Calculated properties

crystal; symmetry; method; result
ZnMnGa4Se8; P-4; r2SCAN+rVV10; "unit cell volume 338.1 Å³; number of formula units Z 1"
Ir2PtAl3; P4/mmm, no. 123; GGA-PBEsol; "volume of the unit cell 82.45 Å³; number of atoms in the cell 6"
NiV2Te6; C2/m, no. 12; r2SCAN+rVV10; "volume of the unit cell 452.3 Å³; number of formula units Z 2"
3R-WS2; -; MACE-MPA-0+D3(BJ) (machine-learned potential); conventional cell volume (hexagonal axes, 9 atoms) 159.1 Å³
YAl5N6; C2/m, no. 12; GGA-PBE; "cell volume 229.5 Å³; number of atoms in the cell 24"
CsTaSeF4; P4/m, no. 83; r2SCAN+rVV10; "volume of the conventional unit cell (7 atoms) 148.0 Å³; volume per atom 21.15 Å³"
Cu2BiO3; P21/c, no. 14; HSE06 hybrid DFT; volume of the unit cell (24 atoms) 327.9 Å³
Rb2MnS4; I41/amd, no. 141; r2SCAN meta-GGA; unit cell volume (Z = 4) 877.5 Å³
Sc4AgAu2Ga; R-3m, no. 166; r2SCAN meta-GGA; "unit cell volume (hexagonal axes) 464.9 Å³; number of formula units Z 3; volume per atom 19.37 Å³"
Cs2FeF4; I4/mmm, no. 139; HSE06 hybrid DFT; "unit cell volume 279.5 Å³; number of formula units Z 2"
CoB2; Pmmn, no. 59; HSE06 hybrid DFT; "unit-cell volume 45.44 Å³; number of atoms in the cell 6; volume per atom 7.574 Å³"
Cu5Ag5Sn2; Pmmm, no. 47; r2SCAN meta-GGA; "unit cell volume (12 atoms) 188.9 Å³; volume per atom 15.74 Å³"
6H-Ba3CoSb2O9; -; r2SCAN+U; cell volume (30 atoms) 432.9 Å³
In3Al5O12; Ia-3d, no. 230; HSE06+D3; "volume of the conventional unit cell 1616 Å³; number of atoms in the cell 160"
RhBi2; P21/c; revPBE; volume of the unit cell (Z = 4) 308.8 Å³
KLiGa2Sb2; P3m1; r2SCAN+rVV10; "unit cell volume 159.3 Å³; number of atoms in the cell 6"
Cu3PSb; Pmm2, no. 25; PBE+D3(BJ); "cell volume V 82.11 Å³; number of formula units Z 1"
Mg3Zn2O5; I4/mmm, no. 139; rigid-ion Morse (force field); "cell volume V 186.8 Å³; number of formula units Z 2"
TiNbFe4; P-3m1, no. 164; SevenNet-0 (machine-learned potential); volume of the conventional unit cell (Z = 2) 153.1 Å³
TaNbI6Br2; C2, no. 5; PET-OMAD-S+D3(BJ) (machine-learned potential); "conventional cell volume 600.9 Å³; number of formula units Z 2; volume per atom 30.05 Å³"
half-Heusler LiGaSi; -; DFT-LDA; "volume of the unit cell 189.7 Å³; number of atoms in the cell 12"
LiYCu4; F-43m, no. 216; r2SCAN meta-GGA; unit-cell volume (24 atoms) 357.4 Å³
GaBP2; P3m1, no. 156; GGA-PBEsol; "unit-cell volume 125.0 Å³; number of formula units Z 2; volume per atom 15.63 Å³"
CuMg2As2O8; P-1, no. 2; r2SCAN meta-GGA; "conventional cell volume 155.3 Å³; number of atoms in the cell 13"
dhcp Pd; -; GGA-PBEsol; "unit cell volume (4 atoms) 58.26 Å³; volume per atom 14.56 Å³"
lonsdaleite (C); -; r2SCAN meta-GGA; volume of the unit cell (4 atoms) 22.68 Å³
Ta4CoNi; Cmme, no. 67; r2SCAN meta-GGA; "volume of the unit cell 369.9 Å³; number of formula units Z 4"
Co3Pd4Sn4; P3m1, no. 156; GGA-PBEsol; "unit cell volume 173.5 Å³; number of atoms in the cell 11"
NaCdSb; Pnma, no. 62; GGA-PBEsol; "volume of the unit cell (Z = 4) 316.2 Å³; volume per atom 26.35 Å³"
CrSbSe3; Pnma, no. 62; r2SCAN+rVV10; "unit cell volume 469.8 Å³; number of atoms in the cell 20"
Mg2Al2SbSe5; R-3m, no. 166; r2SCAN+rVV10; cell volume (hexagonal axes, 60 atoms) 1474 Å³
Cr3Sn; Pm-3n, no. 223; r2SCAN+rVV10; volume of the unit cell (Z = 2) 106.5 Å³